DFT results

PBEsol+DMFT at 600 K with a fixed double counting predicts that CoNiSi (Pnma) has a magnetic-ion contribution to the states at the poorer edge of the DMFT gap (0 if there is no gap or a wide band sets it) of 0.00 %.
DFT (r2SCAN) predicts that V2W3Mo4 (P-3m1) has an E_f of -0.10 eV per atom.
DFT (r2SCAN) predicts that a single bismuth impurity atom in CuPSiZr (P4/nmm) (remark: it replaces Si; with a chemical potential of 0.0 eV for the replaced atom) has a solution energy relative to the elemental solute of 2.18 eV.
OFR2 predicts that F6PbRbRh (F-43m) (under 4 GPa) has a hole effective mass (harmonic mean over directions) of 4.693 m₀.